| formula | symmetry | method | formation energy [eV/atom] |
|---|---|---|---|
| MgCaS$_{2}$ | R$\bar{3}$m | GGA-PBEsol | -1.84 |
| Mn$_{6}$GePo$_{4}$ | P4/nmm | r²SCAN+rVV10 | -0.28 |